Calculated properties

crystal  symmetry  case  theory  Ru isomer shift δ (vs. Ru metal) [mm/s]  Ru Mössbauer quadrupole coupling constant e²qQ [mm/s]  principal EFG component Vzz at the Ru site [×10²¹ V/m²]  η of the EFG at Ru
Nb₃MoRu₂  Cmmm, no. 65  99Ru Mössbauer spectroscopy  r²SCAN  0.02  0.33  4.26  0.07